First-principles data

[DFT-r2SCAN] MnNbPd₂ (#123): ε′(633 nm) = 15, imaginary part of the dielectric constant at a wavelength of 633 nm = 35
[DFT-r2SCAN] ordered Sr₀.₂₅Ca₀.₇₅Zn₂ (#156): ε′(633 nm) = -11, imaginary part of the dielectric constant at a wavelength of 633 nm = 18
[DFT-r2SCAN] Hf2FeRu (P4/mmm): ε′(633 nm) = 11, imaginary part of the dielectric constant at a wavelength of 633 nm = 19
[DFT-r2SCAN] CaZn4Sn3 (P4/mmm): ε′(633 nm) = 1.7, imaginary part of the dielectric constant at a wavelength of 633 nm = 22
[DFT-r2SCAN] Ca₂PtRh₄Sb₃ (#115): ε′(633 nm) = -5.3, imaginary part of the dielectric constant at a wavelength of 633 nm = 15
[DFT-r2SCAN] LaO₆PtSr₂ (#225): ε′(633 nm) = 3.4, imaginary part of the dielectric constant at a wavelength of 633 nm = 1.3
[DFT-r2SCAN] Ga₃NiY (#119): ε′(633 nm) = 4.4, imaginary part of the dielectric constant at a wavelength of 633 nm = 15
[DFT-r2SCAN] LaNiAs (P-6m2): ε′(633 nm) = 6.3, imaginary part of the dielectric constant at a wavelength of 633 nm = 16
[DFT-r2SCAN] Mg5PtAg4 (P4/mmm): ε′(633 nm) = -15, imaginary part of the dielectric constant at a wavelength of 633 nm = 12
[DFT-r2SCAN] Hf₃Ni₂PtZn₃ (#189): ε′(633 nm) = 14, imaginary part of the dielectric constant at a wavelength of 633 nm = 17
[DFT-r2SCAN] CuGe₃Sr₂Zn₄ (#115): ε′(633 nm) = 8.1, imaginary part of the dielectric constant at a wavelength of 633 nm = 19
[DFT-r2SCAN] CaMgIn (Pnma): ε′(633 nm) = -10, imaginary part of the dielectric constant at a wavelength of 633 nm = 22
[DFT-r2SCAN] V2RuGe (P21/m): ε′(633 nm) = 6.9, imaginary part of the dielectric constant at a wavelength of 633 nm = 33
[DFT-r2SCAN] Y3RhPt2In2Sn (Amm2): ε′(633 nm) = 8.3, imaginary part of the dielectric constant at a wavelength of 633 nm = 18
[DFT-r2SCAN] Pd₃PtTi₂ (#65): ε′(633 nm) = 8.3, imaginary part of the dielectric constant at a wavelength of 633 nm = 27
[DFT-r2SCAN] Sr3YAl8 (R3m): ε′(633 nm) = -3.4, imaginary part of the dielectric constant at a wavelength of 633 nm = 19